First-principles data

formula & space group & system & functional & remark & result \\
\hline
FeCoNiPt & Pmmm & - & DFT-r2SCAN & - & highest NQR transition frequency for Ni 0.341 MHz \\
ordered In0.5Al0.5Se & C2/c & - & r²SCAN + SOC & The undoped crystal's own electrons and holes change the coefficient by 10 μV/K or more up to 10¹⁸ per cm³ at 600 K and up to 10¹⁹ at 900 K, and the second set's often at heavier doping and lower temperature too. Those values, of which some even have their sign reversed, hang on the gap, and on giving electrons and holes the same relaxation time. r2SCAN usually makes a gap too narrow. HSE06 gives these bands a gap of 0.56 eV & Seebeck coefficient at zero doping and T = 300 K -178 uV/K; Seebeck coefficient at zero doping and T = 600 K -97 uV/K; Seebeck coefficient at zero doping and T = 900 K -78 uV/K \\
InIr2O6 & Cmmm & - & SCAN & - & cell volume per atom 11 Å³/atom \\
Br6CdKNp & P-31c & - & r²SCAN+U & - & magnetic moment on the neptunium atom 3.78 μ_B \\
Ba2DyNbO6 & Fm-3m & O vacancy & r²SCAN with HSE06 band edges & further charges may be stable; The perfect crystal gains by a distortion that a defect or a carrier set off in another calculation, so it is probably unstable at 0 K, and these numbers are for the undistorted form; 4f levels left out & (+/2+) thermodynamic transition level above the valence band edge 3.47 eV; (+/2+) thermodynamic transition level below the conduction band edge 1.02 eV; (0/+) thermodynamic transition level above the valence band edge 4.18 eV; (0/+) thermodynamic transition level below the conduction band edge 0.31 eV \\
ordered Hg0.125Cd0.875S2 & R-3 & - & r²SCAN+rVV10 & - & density 4.92 g/cm3; decomposition energy (negative if stable) 33 meV/atom; energy of cohesion 2.92 eV/atom \\
F6Li2NaZn & I4/m & - & PET-MAD-S 1.6 (machine-learned potential) & - & lowest ω_opt(Γ) (< 0 if imaginary) -191.6 cm^-1 \\
ZrGeSe3S & Cmc21 & - & r²SCAN+rVV10 & without LO-TO splitting & highest phonon wavenumber at q = 0 (without LO–TO splitting) 417 cm^-1 \\
CoGeW & Pnma & - & DFT-r2SCAN & - & density 13.23 g/cm3; average nearest-neighbor distance 2.395 angstrom; a-axis length 6.176 angstrom; lattice parameter b 3.631 angstrom; c-axis lattice parameter 7.059 angstrom; average distance from W to its 11 nearest neighbors 2.740 angstrom \\
In2Mg3 & P-3m1 & - & DFT-PBEsol & without LO-TO splitting & highest phonon wavenumber at q = 0 (without LO–TO splitting) 210 cm^-1 \\
HfSc2Te6Tl2 & C2/m & - & r²SCAN+rVV10 & - & cell volume per atom 33 Å³/atom \\
MgS & R3m & F dopant on a S site (F(S)), Wyckoff 3a (0, 0, 0.53), at the chemical potential limit that most favors the defect & r²SCAN with HSE06 band edges & - & midgap formation energy 0.57 eV \\